First-principles data

Task: estimate the r2SCAN + spin-orbit coupling result for valence-band holes in titanium platinum indium antimonide (Ti₂Pt₂InSb) [I4̄2d] (remark: The undoped crystal's own electrons and holes change the coefficient by 10 μV/K or more up to 10¹⁸ per cm³ at 600 K and up to 10¹⁹ at 900 K, and the second set's often at heavier doping and lower temperature too. Those values hang on the gap, and on giving electrons and holes the same relaxation time).
Answer: Seebeck coefficient S at T = 300 K and doping concentration 1e+18 cm⁻³ 621 μV/K, Seebeck coefficient S at T = 300 K and doping concentration 1e+19 cm⁻³ 424 μV/K, Seebeck coefficient S at T = 300 K and doping concentration 1e+20 cm⁻³ 232 μV/K and Seebeck coefficient S at T = 300 K and doping concentration 1e+21 cm⁻³ 79 μV/K

Task: estimate the HSE06 + spin-orbit coupling result for conduction-band electrons in platinum tin selenide (PtSnSe) [Pca2₁].
Answer: Seebeck coefficient S at T = 300 K and doping concentration 1e+18 cm⁻³ -362 μV/K, Seebeck coefficient S at T = 300 K and doping concentration 1e+19 cm⁻³ -189 μV/K, Seebeck coefficient S at T = 300 K and doping concentration 1e+20 cm⁻³ -85 μV/K and Seebeck coefficient S at T = 300 K and doping concentration 1e+21 cm⁻³ -32 μV/K